Calculated properties

[r²SCAN] Rb2Mg3ScF12 (R-3m, #166): resistivity times mean free path along worst axis = 862 ×10⁻¹⁶ Ω m², spin polarisation of current = -100 %